DFT results

Task: estimate the r2SCAN+rVV10 result for triarsenic acid [P-1].
Answer: unit-cell volume (18 atoms) 178.6 Å³ and volume per atom 9.920 Å³

Q: What does DFT (r2SCAN) give for LuNb3O6 [P6322]?
A: The conventional cell volume is 249.4 Å³, the number of formula units Z is 2 and the volume per atom is 12.47 Å³.